Formula	Symmetry	Functional	Result
zincblende SiGe	-	DFT-PBE	unit cell volume 176.8 Å³; number of atoms in the cell 8
Mg2Rh12B7	P-6	DFT-r2SCAN	unit cell volume (21 atoms) 247.6 Å³
ScHfGa	P4/nmm	DFT-PBEsol	unit cell volume 122.3 Å³; number of formula units Z 2
NaAgH2O2	Pma2	DFT (LDA)	unit cell volume 111.0 Å³; number of formula units Z 2; volume per atom 9.250 Å³